Simulation summary

At the r²SCAN+rVV10 level, RbDy<sub>2</sub>CuSe<sub>4</sub> in No. 63 shows a phonon free energy F<sub>ph</sub>(50 K) of 22 meV/atom, a phonon free energy F<sub>ph</sub>(100 K) of 16 meV/atom, a phonon free energy F<sub>ph</sub>(200 K) of -9 meV/atom, a phonon free energy F<sub>ph</sub>(298 K) of -46 meV/atom, a phonon free energy F<sub>ph</sub>(600 K) of -204 meV/atom and a phonon free energy F<sub>ph</sub>(1000 K) of -473 meV/atom.